Computed values

crystal & symmetry & system & functional & remark & result \\
\hline
Ag$_{2}$In$_{4}$Zr & P4/mmm & - & PET-MAD-S 1.6 (machine-learned potential) & - & lowest optical phonon at the zone centre (negative if imaginary) 55.43 cm⁻¹ \\
MgGaAlS4 & I-4 & holes & r2SCAN+SOC & - & highest power factor over relaxation time (300 K) 31 ×10¹⁰ W/(m K² s); highest power factor over relaxation time (600 K) 33 ×10¹⁰ W/(m K² s); highest power factor over relaxation time (900 K) 36 ×10¹⁰ W/(m K² s) \\
C$_{14}$H$_{12}$Cl$_{6}$Si$_{2}$ & P$\bar{1}$ & +1.5% equibiaxial strain in (001), other strain components zero & HSE06+D3 & - & calculated smallest direct gap 5.278 eV \\
SrIr2Si2 & P4/nmm & - & OFR2 & - & density of states within about 0.2 eV of the Fermi level 0.445 states/eV per atom \\
AsCaSeY & R3m & - & r2SCAN+rVV10 & - & vibrational free energy (50 K) 28 meV/atom; vibrational free energy (100 K) 25 meV/atom; vibrational free energy (200 K) 5 meV/atom; vibrational free energy (298 K) -25 meV/atom; vibrational free energy (600 K) -162 meV/atom; vibrational free energy (1000 K) -403 meV/atom \\
triclinic potassium gadolinium molybdate & - & - & DFT-r2SCAN & - & electron mass (at 12° from [1−10]) 11 m_e; electron mass (at 19° from [110]) 24 m_e; electron mass (at 8° from c) 43 m_e \\
Y2Co3Si5 & C2/c & - & DFT-r2SCAN & - & largest spin moment within a sphere 0.64 μB \\
Co2BiSbO8 & Immm & - & MACE-MPA-0 (machine-learned potential) & without LO-TO splitting & highest zone-center phonon frequency 576 cm-1 \\
zinc aluminate spinel & - & substitutional silicon impurity at the aluminum site & DFT-HSE06 & - & transition level above valence band (+1/0) 5.92 eV; transition level below conduction band (+1/0) 0.07 eV \\
Au$_{9}$Ca$_{2}$Mg$_{3}$ & C222 & - & DFT-r2SCAN & - & calculated band gap with spin-orbit coupling 0.00 eV \\
Li2SrPbO4 & I-42m & - & DFT-r2SCAN & - & mean Bader charge (Li) 0.89 e; mean Bader charge (Sr) 1.60 e; mean Bader charge (Pb) 1.89 e; mean Bader charge (O) -1.32 e \\
Bi$_{3}$In$_{3}$S$_{8}$ & R$\bar{3}$m & - & HSE06+SOC & - & undoped Seebeck coefficient with scattering by density of states (300 K) 11 μV/K; undoped Seebeck coefficient with scattering by density of states (600 K) 24 μV/K; undoped Seebeck coefficient with scattering by density of states (900 K) 32 μV/K \\
NaSe$_{2}$Y & R$\bar{3}$m & - & r2SCAN+rVV10 & - & electron mass (in the ab plane) 0.47 m_e; electron mass (along c) 0.68 m_e \\
potassium manganese fluoride & I4/mcm & - & r2SCAN+U & - & mean Bader charge (K) 0.90 e; mean Bader charge (Mn) 1.64 e; mean Bader charge (F) -0.85 e \\
Ba$_{5}$FSb$_{3}$ & I4/mcm & at T = 300 K & r2SCAN+rVV10 & - & frequency below which heat is carried in 100 nm grains (50%) 36 cm-1; frequency below which heat is carried in 100 nm grains (90%) 104 cm-1 \\
Ir$_{2}$Y$_{2}$Zn & C2/c & - & DFT-r2SCAN & - & electrons per atom (filled shells, Y 4d) 2.1; band centre from the Fermi level (filled shells, Y 4d) -2.71 eV; electrons per atom (filled shells, Ir 5d) 8.2; band centre from the Fermi level (filled shells, Ir 5d) -2.70 eV; electrons per atom (filled shells, Zn 3d) 9.9; band centre from the Fermi level (filled shells, Zn 3d) -7.15 eV \\